ZrRhAl5 (P4/mmm) / PET-OMAD-S (machine-learned potential) / lowest optical phonon at the zone centre (negative if imaginary): 143.0 cm⁻¹
Sn4SiGe3 (Pmm2), +2.25% shear strain between [001] and [100] / GGA-PBEsol / lowest optical phonon at the zone centre (negative if imaginary): 29.82 cm⁻¹
In2AlLaO6 (R-3) / LDA / lowest optical phonon at the zone centre (negative if imaginary): 107.7 cm⁻¹
CdZn3S3Te (Cm) / Stillinger-Weber (force field) / lowest optical phonon at the zone centre (negative if imaginary): 76.84 cm⁻¹
TlCs4Cl5 (I4), under uniaxial strain of +2.4% in the [100] direction / r²SCAN / lowest optical phonon at the zone centre (negative if imaginary): 32.36 cm⁻¹ / mean electronic relative permittivity: 2.543 / long-wavelength refractive index (mean over directions): 1.595
Ga2In2PSb3 (P3m1) / vdW-DF2 / lowest optical phonon at the zone centre (negative if imaginary): 26.92 cm⁻¹
CdSiP2 (cadmium silicon diphosphide) (Pna21) / HSE / lowest optical phonon at the zone centre (negative if imaginary): 60.41 cm⁻¹
Pd5Sn (R32) / GGA-PBEsol / lowest optical phonon at the zone centre (negative if imaginary): 74.62 cm⁻¹ / resistivity from phonons at 300 K (in the basal plane): 7.405 μΩ cm / resistivity from phonons at 300 K (along c): 16.06 μΩ cm / electron-phonon coupling constant λ: 0.168 / electrons' mean free path at 300 K: 12.39 nm
Pd2HfO6 (P-31m) / vdW-DF-cx / lowest optical phonon at the zone centre (negative if imaginary): 152.7 cm⁻¹
RbKS (P42/mmc) / PET-OMAD-S+D3(BJ) (machine-learned potential) / lowest optical phonon at the zone centre (negative if imaginary): 67.32 cm⁻¹ / mean lattice thermal conductivity at 300 K: 2.150 W/(m K) / lattice thermal conductivity across the c axis at 300 K: 2.232 W/(m K) / lattice thermal conductivity along the c axis at 300 K: 1.986 W/(m K) / mean lattice thermal conductivity at 300 K with a single isotope of each element: 2.156 W/(m K)
φ-In2Ag (I4/mcm) / GGA-PBEsol / lowest optical phonon at the zone centre (negative if imaginary): 51.72 cm⁻¹
Bi2CdZn3P2N8 (P1) / PET-MAD-S 1.6 (machine-learned potential) / lowest optical phonon at the zone centre (negative if imaginary): 76.94 cm⁻¹